Computed values

orthorhombic Mo3Ta (Imma)
functional: DFT-r2SCAN
net moment per formula unit: 0.00 μB

triclinic FMoS4V (P1)
functional: r2SCAN+rVV10
remark: the magnetic order is undecided
net moment per formula unit: 0.72 μB

Sr2FeTiO6 (P4/mmm)
functional: r2SCAN+U
net moment per formula unit: 4.0 μB

orthorhombic BCClSr (Cmce)
functional: DFT-r2SCAN
net moment per formula unit: 0.00 μB

tetragonal Ga2Zr3 (P4/mbm)
functional: DFT-r2SCAN
net moment per formula unit: 0.00 μB

Sc5CoRu4 (P4/mmm)
functional: DFT-r2SCAN
net moment per formula unit: 0.43 μB

orthorhombic Co3Si (Pmmn)
functional: WC
net moment per formula unit: 3.00 μB

orthorhombic HgSe3Si (Pnma)
functional: DFT-r2SCAN
net moment per formula unit: 0.00 μB

rhombohedral C5NbZr4 (R-3m)
functional: DFT-r2SCAN
net moment per formula unit: 0.00 μB

rhombohedral AlO6RhZn3 (R3m)
functional: DFT-r2SCAN
net moment per formula unit: 0.00 μB

monoclinic Au3BrTe (P21/m)
functional: r2SCAN+rVV10
net moment per formula unit: 0.00 μB

monoclinic BiLa3S6 (P21/m)
functional: DFT-r2SCAN
net moment per formula unit: 0.00 μB

rhombohedral H3NTi4 (R-3m)
functional: DFT-r2SCAN
net moment per formula unit: 0.00 μB

Mg5Ni3O8 (R-3m)
functional: r2SCAN+U
net moment per formula unit: 0.00 μB

Mn3Fe2Co2 (Fmmm)
functional: DFT-PBEsol
remark: another spin order may be lower
net moment per formula unit: 10.46 μB

orthorhombic LaN7P2Si2 (Pmn21)
functional: DFT-r2SCAN
net moment per formula unit: 0.00 μB